ScHf$_2$B$_6$ (P6/mmm) was studied in PBEsol, where its D(E) averaged from about 0.2 eV below to about 0.2 eV above E$_F$ equals 0.152 states/eV per atom, its shear modulus (VRH average) equals 246.8 GPa, its Young's modulus (Voigt–Reuss–Hill average) equals 554.1 GPa, its elastic stiffness constant C$_{11}$ equals 600.4 GPa, its elastic stiffness constant C$_{12}$ equals 55.42 GPa and its elastic stiffness constant C$_{13}$ equals 110.0 GPa. Within OFR2, LaPd$_2$Ag$_3$ (P6/mmm) is found to have a D(E) averaged from about 0.2 eV below to about 0.2 eV above E$_F$ of 0.302 states/eV per atom. Zr2N2Te (P63/mmc) (+1% biaxial strain in the (0001) plane) was studied in LDA, where its D(E) averaged from about 0.2 eV below to about 0.2 eV above E$_F$ equals 0.113 states/eV per atom. Ge$_3$Si$_3$C$_2$ (Pm) was studied in SCAN+rVV10, where its D(E) averaged from about 0.2 eV below to about 0.2 eV above E$_F$ equals 0.128 states/eV per atom.